First-principles data

## CaP2O6 (#9), missing O atom (V_{O}), 4a position with (x, y, z) = (0.16, 0.22, 0.65)
DD-RSH-CAM results
remark: further charges may be stable
ε(2+/0) − Ev: 5.02 eV
Ec − ε(2+/0): 5.48 eV